IrAl3 (space group P63/mmc), electrons | HSE06 + spin-orbit coupling | thermopower S with 1e+18 carriers/cm³ at 600 K: -7 μV/K | thermopower S with 1e+19 carriers/cm³ at 600 K: -7 μV/K | thermopower S with 1e+20 carriers/cm³ at 600 K: -7 μV/K | thermopower S with 1e+21 carriers/cm³ at 600 K: -6 μV/K
MoCo4Pt (space group F-43m), neutral Mo-on-Pt antisite, 24-atom cell | DFT (r2SCAN) | mean radial displacement of the defect's first coordination shell (positive outward): 0.007 angstrom | maximum change in position of a host atom: 0.011 angstrom